Computed values

Q: What does DFT (PBEsol) give for NaScSe2 [I-42d]?
A: The unit cell volume (16 atoms) is 459.5 Å³.